{"compound": "aluminum nitride (AlN)", "system": "aluminum-site lithium paired with aluminum-site boron", "method": "PBE0", "acceptor ionization energy (0/-) [eV]": 1.53, "(-/2-) level relative to the valence band maximum [eV]": 2.46}
{"compound": "orthorhombic Sr3As4", "space_group": "Fdd2, #43", "system": "arsenic-site tin, Wyckoff position 16b at (0.09, 0.5, 0.0)", "method": "r²SCAN+rVV10 with HSE06 band edges", "no. of unpaired electrons for defect charge +1": 0.00, "no. of unpaired electrons for defect charge 0": 1, "no. of unpaired electrons for defect charge -1": 0.00}
{"compound": "monoclinic Ni5Pd2Pt2", "space_group": "C2/m, #12", "method": "DFT-r2SCAN", "ħω_p [eV]": 5.45, "root-mean-square Fermi velocity [×10⁵ m/s]": 3.65, "electrical resistivity times electron MFP [×10⁻¹⁶ Ω m²]": 8.45, "ħω_p,min [eV]": 5.30, "max. plasma freq. [eV]": 5.68, "ρλ product along the best axis [×10⁻¹⁶ Ω m²]": 7.85}
{"compound": "defect chalcopyrite manganese thiogallate", "system": "temperature: 300, grain: 50, mass of: S, mass: 128.0", "method": "Boltzmann equation in the hybrid HSE06, with S's mass set to 128", "HSE06-BTE average phonon linewidth normalized by frequency at 300 K with mass substitution on one element [%]": 0.82, "wave-like tunneling fraction of κ_L at 300 K from the HSE06 Boltzmann transport equation with one element's atomic mass altered [%]": 0.61, "4ph share of the total scattering rate of heat-carrying phonons at 300 K (HSE06 phonon BTE, mass substitution on one element) [%]": 8.8, "50% heat accumulation mean free path Λ_50 at 300 K from the Boltzmann transport equation (HSE06, mass substitution on one element) [nm]": 105.4}
{"compound": "ZnNiF4", "space_group": "P-1", "method": "DFT-HSE06", "max abs(m) in Ni atomic spheres [Bohr magnetons]": 1.74}
{"compound": "orthorhombic K3Al2Bi3", "space_group": "Cmcm, #63", "method": "r²SCAN+rVV10 shifted to the HSE06 gap", "computed absorption onset relative to the band gap [eV]": 0.07, "direct optical absorption onset E_onset at 10 μm⁻¹ [eV]": 1.81, "coefficient of direct absorption for 589 nm light [per μm]": 22, "photovoltaic efficiency limit of a 0.5 μm film from direct optical transitions [%]": 23.8}
{"compound": "hexagonal Rb2AgAuS2", "space_group": "P-6m2, #187", "method": "DFT-HSE06", "computed bandgap [eV]": 0.25}
{"compound": "TiN (100) on a Rh2S3 (100) substrate", "method": "r²SCAN+rVV10", "remark": "this method failed a lab check: work of separation", "work of separation (WoS) [J m-2]": 1.42}
{"compound": "monoclinic SrCa2AlN3", "space_group": "P21/c, #14", "method": "DFT-r2SCAN", "crystallographic density D_x [g/cm^3]": 3.66, "formation energy ΔE_cp relative to the most competing phases [meV/atom]": 11, "cohesive energy E_c [eV per atom]": 4.56}
{"compound": "tetragonal BaTiRuP2", "space_group": "I-4m2, #119", "method": "DFT-r2SCAN", "electric field gradient (EFG) V_zz at barium nuclei [×10²¹ V/m²]": -10.6, "Ba-site field-gradient asymmetry parameter": 0.00, "Ba NQCC (absolute value) [MHz]": 60.6, "Ba NQR frequency ν_NQR (highest line) [MHz]": 30.3, "electric field gradient (EFG) V_zz at titanium nuclei [×10²¹ V/m²]": 4.55, "Ti-site field-gradient asymmetry parameter": 0.00}
{"compound": "hexagonal Co (0001) on an AlInAs2 (100) [zincblende (110)] substrate", "method": "r²SCAN+rVV10", "remark": "this method failed a lab check: work of separation", "work of separation (WoS) [J m-2]": 2.07}
{"compound": "tetragonal Y4ScCu5", "space_group": "P4/mmm, #123", "method": "DFT-r2SCAN", "shear modulus [GPa]": 38.7, "Young modulus [GPa]": 99.6, "Poisson's ratio ν": 0.29, "crystallographic density D_x [g/cm^3]": 5.97, "bulk modulus B [GPa]": 78.2, "universal elastic anisotropy (A_U)": 0.01}
{"compound": "monoclinic TiGeTe6", "space_group": "C2/m, #12", "system": "hole trapped by its own lattice distortion", "method": "r²SCAN+rVV10", "remark": "no self-trapped carrier was found", "trapping energy [eV]": 0.00}
{"compound": "tetragonal Sc2Mg2Rh", "space_group": "I4/mmm, #139", "method": "DFT-r2SCAN", "reflectance at a wavelength of 450 nm [%]": 51, "reflectance at a wavelength of 550 nm [%]": 55, "reflectance at a wavelength of 633 nm [%]": 60, "reflectance at a wavelength of 650 nm [%]": 61}
{"compound": "orthorhombic Ag2NiPO4", "space_group": "Pmn21, #31", "method": "r²SCAN+U", "⟨V_Bader⟩(Ag) [Å3]": 20.2, "⟨V_Bader⟩(Ni) [Å3]": 10.5, "⟨V_Bader⟩(P) [Å3]": 2.8, "⟨V_Bader⟩(O) [Å3]": 12.7}
{"compound": "Fm-3m GeTe(100) on F-43m AlSb(110)", "method": "r²SCAN+rVV10 with HSE06 band edges", "valence band lineup (GeTe measured from AlSb) [eV]": 0.42, "conduction band lineup (GeTe measured from AlSb) [eV]": -0.85}